Simulation summary

Sr2RuMnO6 (I4/m) by mBEEF (remark: not the ground state; doubtful: the run may have ended in a false, metastable or unconverged electronic or spin state) => net magnetic moment 3.13 μB/formula unit
CaHoPd2 (Fm-3m) by rSCAN (remark: not the ground state) => net moment 3.71 μB/formula unit
FeO₆RuSr₂ (I4/m, tetragonal) by r2SCAN+U => total magnetic moment 0.00 μB per formula unit
inverse Heusler Fe2CoSi (F-43m) by HSE06+D3 => magnetic moment 6.07 μB per formula unit
Ba2HfTa2O6(BO3)2 (R-3) by r2SCANh => net moment 0.00 μB per formula unit
RuIr2Be (P4/mmm) by r2SCAN meta-GGA => magnetic moment per formula unit 0.00 μB
AgAlCoO₃ (Imm2, orthorhombic) by r2SCAN meta-GGA (remark: not the ground state) => net moment 3.01 μB per formula unit
CoFe₅Pd₄ (Cmmm, orthorhombic) by r2SCAN meta-GGA (remark: another spin order may be lower) => net moment per formula unit 18.16 μB
Mn2TiO6 (P42/mnm) by r2SCAN+U => total magnetic moment 0.00 μB per formula unit
Ce₃N₈PaSr₄ (R3̄m, rhombohedral) by r2SCAN meta-GGA => magnetic moment 0.99 μB per formula unit
Hf₂N₅Ru₃ (I4/mmm, tetragonal) by DFT-LDA (remark: another spin order may be lower) => magnetic moment per formula unit 1.06 μB
Mg₃NiO₄ (Pm3̄m, cubic) by r2SCAN+U+rVV10 => net magnetic moment 0.00 μB/formula unit